Crystal & Space group & Theory & Remark & ΔE vs. 1T structure [meV atom⁻¹] \\
\hline
PdSe$_2$ & C2/c & PET-OMAD-S (machine-learned potential) & doubtful: it includes the strain energy of another functional's geometry & 3.33 \\